Simulation summary

1. hexagonal Sc₃Cu₃Ge₂Si in P-62m, no. 189: r²SCAN permittivity at 633 nm (ε1) 6.6, permittivity at 633 nm (ε2) 19
2. MgPt6Sb in P4/mmm: r²SCAN permittivity at 633 nm (ε1) 16, permittivity at 633 nm (ε2) 40
3. YPt4 in Imma: r²SCAN permittivity at 633 nm (ε1) -5.6, permittivity at 633 nm (ε2) 26
4. orthorhombic Sc₂Rh₃Ir₃ in Pmmm, no. 47: r²SCAN permittivity at 633 nm (ε1) -22, permittivity at 633 nm (ε2) 28
5. orthorhombic Co₃Pt in Pmmn, no. 59: r²SCAN permittivity at 633 nm (ε1) -10, permittivity at 633 nm (ε2) 39
6. tetragonal Ir₈Cu in I4/mmm, no. 139: r²SCAN permittivity at 633 nm (ε1) -25, permittivity at 633 nm (ε2) 39
7. tetragonal SrLa₂Ag₃ in P4/mmm, no. 123: r²SCAN permittivity at 633 nm (ε1) -3.7, permittivity at 633 nm (ε2) 11
8. tetragonal Ni₇GeSb₂ in I4/mmm, no. 139: r²SCAN permittivity at 633 nm (ε1) -11, permittivity at 633 nm (ε2) 17